Simulation summary

PET-MAD-S 1.6+D3(BJ) (machine-learned potential) run on CsKBr2 (space group R-3m) finished: conventional cell volume (hexagonal axes) = 489.2 Å³, number of formula units Z = 3, volume per atom = 40.77 Å³
rev-vdW-DF2 run on Hg2O (mercury oxide) (space group Pn-3m) finished: cell volume = 144.9 Å³, number of atoms in the cell = 6, volume per atom = 24.14 Å³
GGA-PBE run on Ga5AlP6 (gallium aluminum phosphide) (space group P3m1) finished: conventional cell volume (Z = 1) = 254.9 Å³
r²SCAN run on Sc5Ag4Ga intermetallic (space group P4/mmm) finished: conventional cell volume = 196.8 Å³, number of formula units Z = 1
r²SCAN run on double perovskite Ca2CrWO6 finished: unit-cell volume = 225.2 Å³, number of atoms in the cell = 20
r2SCAN+rVV10 run on YAlO3 (space group R-3c) finished: cell volume (hexagonal axes, 30 atoms) = 300.6 Å³
MACE-MPA-0 (machine-learned potential) run on CaAl2Si2O8 (space group P-3) finished: unit cell volume (13 atoms) = 172.5 Å³
SevenNet-0 (machine-learned potential) run on MgZnO2 (space group P3m1) finished: cell volume = 98.51 Å³, number of formula units Z = 2, volume per atom = 12.31 Å³
r²SCAN run on Sc8P3Te4S (space group R-3m) finished: unit cell volume (hexagonal axes) = 1045 Å³, number of formula units Z = 3
GGA-PBE run on L12 CrPt3 (space group Pm-3m) finished: unit cell volume (Z = 1) = 59.96 Å³
r²SCAN run on K2NaAgF6 (potassium sodium silver fluoride) (space group Fm-3m) finished: cell volume V (Z = 4) = 612.4 Å³
r²SCAN run on Hf3Ti4N7 (hafnium titanium nitride) (space group Immm) finished: unit-cell volume (28 atoms) = 293.7 Å³
GGA-PBE run on YTe (yttrium telluride) (space group P63/mmc) finished: unit cell volume (4 atoms) = 118.7 Å³, volume per atom = 29.68 Å³
GGA-PBEsol run on Pb2HfZrO6 (lead hafnium zirconium oxide) (space group P4/mmm) finished: unit cell volume (10 atoms) = 139.7 Å³
r2SCAN+rVV10 run on NdO(OH) (space group P21) finished: unit cell volume = 99.44 Å³, number of formula units Z = 2
HSE run on Ni2PtAgCu4 (space group Pmm2) finished: conventional cell volume (8 atoms) = 101.5 Å³
r²SCAN run on HfWO5 (space group Cm) finished: volume of the conventional unit cell = 198.8 Å³, number of formula units Z = 2, volume per atom = 14.20 Å³
rVV10 run on Cd5STe4 (space group R3m) finished: unit-cell volume (hexagonal axes) = 1032 Å³, number of formula units Z = 3
GGA-PBE run on Co2NiSi6 (space group Immm) finished: conventional cell volume = 232.5 Å³, number of formula units Z = 2
GGA-PBEsol run on Cs4MgCdSn2 intermetallic (space group Cm) finished: volume of the conventional unit cell (48 atoms) = 2146 Å³
r²SCAN run on HoNiCuSi2 (holmium nickel copper silicide) (space group P4/nmm) finished: unit-cell volume = 149.6 Å³, number of atoms in the cell = 10
WC run on BaSrHfTiO6 (space group F-43m) finished: unit-cell volume = 527.2 Å³, number of atoms in the cell = 40
GGA-PBE run on FePt2Ni intermetallic (space group P4/mmm) finished: unit cell volume = 54.99 Å³, number of atoms in the cell = 4, volume per atom = 13.75 Å³
GGA-PBEsol run on LaScSe2 (lanthanum scandium selenide) (space group R3m) finished: unit cell volume (hexagonal axes, 12 atoms) = 280.9 Å³